crystal & symmetry & functional & result \\
\hline
spinel Zr$_{3}$N$_{4}$ & - & PET-OMat-S (machine-learned potential) & volume of the unit cell (Z = 8) 768.7 Å³; volume per atom 13.73 Å³ \\
SiGe$_{5}$ & P2$_{1}$ & SCAN & volume of the unit cell (Z = 2) 245.1 Å³ \\
antiperovskite Sc$_{3}$AlC & Pm-3m & SevenNet-l3i5 (machine-learned potential) & volume of the unit cell (5 atoms) 91.85 Å³; volume per atom 18.37 Å³ \\
Si$_{2}$O$_{3}$I$_{2}$ & Cm & PBE & volume of the unit cell 433.7 Å³; number of atoms in the cell 14 \\
FrInTe$_{2}$ & P6$_{3}$/mmc & SCAN & volume of the unit cell (8 atoms) 309.0 Å³ \\
NbRhZn$_{2}$ & F-43m & r²SCAN & volume of the unit cell 234.6 Å³; number of formula units Z 4 \\
Ba$_{4}$SiGeS$_{4}$Se$_{4}$ & Pm & BEEF-vdW & volume of the unit cell 425.0 Å³; number of formula units Z 1 \\
PbRhPuO$_{6}$ & P-31c & r²SCAN+U & volume of the unit cell 264.1 Å³; number of atoms in the cell 18 \\
B2 NiAl & - & EAM (force field) & volume of the unit cell 26.65 Å³; number of atoms in the cell 2 \\
alpha-AlH$_{3}$ & - & PET-OMat (a learned potential that was trained on PBE), at its own relaxed structure and not DFT's & volume of the unit cell (hexagonal axes) 209.8 Å³; number of atoms in the cell 24; volume per atom 8.740 Å³ \\
In$_{4}$P$_{3}$Te & Pm-3m & PBEsol & volume of the unit cell (8 atoms) 180.0 Å³ \\
Ca3SiO5 & P-43m & MACE-MPA-0+D3(BJ) (machine-learned potential) & volume of the unit cell (9 atoms) 122.9 Å³ \\
Ag$_{3}$CrO$_{4}$ & Amm2 & r²SCAN+U & volume of the unit cell 470.4 Å³; number of atoms in the cell 32; volume per atom 14.70 Å³ \\
C$_{6}$H$_{2}$F$_{4}$ & P2$_{1}$/c & rVV10 & volume of the unit cell (24 atoms) 261.5 Å³ \\
InAl$_{2}$AsBi$_{2}$ & P3m1 & PET-MAD-S 1.6 (machine-learned potential) & volume of the unit cell (Z = 1) 185.2 Å³; volume per atom 30.86 Å³ \\
Zr$_{2}$CN & R-3m & PET-MAD-S 1.6 (machine-learned potential) & volume of the unit cell (hexagonal axes) 151.1 Å³; number of formula units Z 3 \\
BeZnO$_{2}$ & P3m1 & LDA & volume of the unit cell 35.81 Å³; number of formula units Z 1 \\
NbWS$_{4}$ & P-6m2 & GFN1-xTB (tight binding) & volume of the unit cell 100.8 Å³; number of atoms in the cell 6 \\
Ta$_{4}$CuAgAl$_{6}$ & C2/m & r²SCAN+rVV10 & volume of the unit cell (24 atoms) 377.9 Å³ \\
D019 MoRh3 & P63/mmc & PBE & volume of the unit cell (8 atoms) 114.3 Å³ \\
Cd$_{2}$SeTe & P3m1 & SG4 & volume of the unit cell (8 atoms) 249.4 Å³ \\
FeCrTeO6 & P42nm & r²SCAN+U & volume of the unit cell 191.2 Å³; number of formula units Z 2; volume per atom 10.62 Å³ \\
Co$_{3}$Ni$_{3}$Cu$_{2}$ & Pmm2 & PBEsol & volume of the unit cell 84.96 Å³; number of atoms in the cell 8 \\
SrAuZn$_{3}$ & I4mm & PET-OMAD-S (machine-learned potential) & volume of the unit cell 200.7 Å³; number of formula units Z 2 \\